formula & symmetry & method & second-order elastic constant C$_{11}$ [GPa] & second-order elastic constant C$_{12}$ [GPa] & second-order elastic constant C$_{13}$ [GPa] & second-order elastic constant C$_{22}$ [GPa] & second-order elastic constant C$_{23}$ [GPa] & second-order elastic constant C$_{33}$ [GPa] \\
\hline
Al$_2$C$_3$Th$_2$ & #58 & r2SCAN & 292 & 74.2 & 73.7 & 300 & 79.7 & 294 \\